Simulation summary

When monoclinic In2Cs3I5 (C2/m) is calculated with MS0 (remark: doubtful: it includes the strain energy of another functional's geometry), the formation energy is -1.24 eV/atom.
When RbK2NpCl6 (P21/c) is calculated with r²SCAN+U, the formation energy is -2.32 eV/atom.
When monoclinic SnBa5Cl5 (C2/m) is calculated with r²SCAN+rVV10, the formation energy is -2.16 eV/atom.
When orthorhombic CuRuNiNb (Pmmm) is calculated with r²SCAN, the formation energy is -0.17 eV/atom.